Within PBEsol, MoLaO$_{4}$ (I4$_{1}$/amd) is found to have a volume of the unit cell (24 atoms) of 381.7 Å³. AlRbSi (P$\bar{6}$m2) was studied in r²SCAN, where its volume of the unit cell (Z = 1) equals 91.12 Å³ and its volume per atom equals 30.37 Å³. Within r²SCAN, AgCu$_{2}$Au (P4/mmm) is found to have a volume of the unit cell of 57.81 Å³, a number of formula units Z of 1 and a volume per atom of 14.45 Å³. Within r²SCAN, Cd$_{5}$MgTe$_{6}$ (Pm) is found to have a volume of the unit cell (Z = 1) of 420.2 Å³.